Computed values

formula; symmetry; theory; remark; result
GaZnCsF6; Imma; r2SCAN; -; unit cell volume (36 atoms) 549.4 Å³
TaAgS3; Cmcm; PBEsol; -; unit cell volume (Z = 4) 358.1 Å³
Bi2YLa5Te4; C2; PBEsol; -; "unit cell volume (Z = 2) 785.4 Å³; volume per atom 32.73 Å³"
Mn3NiSn8; P422; MACE-MPA-0 (machine-learned potential); not the ground state; "unit cell volume 241.8 Å³; number of formula units Z 1; volume per atom 20.15 Å³"
Al2InBP4; Amm2; r2SCAN; -; "unit cell volume 310.5 Å³; number of formula units Z 2; volume per atom 19.40 Å³"
AlIn2PAs2; Imm2; MACE-MPA-0 (machine-learned potential); -; unit cell volume (12 atoms) 314.3 Å³
Cu2BiInSe4; I-42m; HSE06; -; unit cell volume (Z = 2) 425.3 Å³
Y2CuGeBi; P6_3/mmc; r2SCAN; -; "unit cell volume 238.2 Å³; number of formula units Z 2; volume per atom 23.82 Å³"